Formula; Symmetry; Case; Method; Result
C15H10N2S; P-1; -; r2SCAN+rVV10 shifted to the HSE06 gap; "long-wavelength index of refraction 1.94; high-frequency dielectric constant ε∞ 3.75; index of refraction at 589 nm 2.04; long-wavelength birefringence 0.573; birefringence Δn at 589 nm 0.719; Abbe number 11"
MgO3V; Cmcm; Al_V defect, 1 in 8; PBEsol+U; "cell spin magnetic moment 5.999 Bohr magnetons; largest atomic spin magnetic moment 1.035 Bohr magnetons"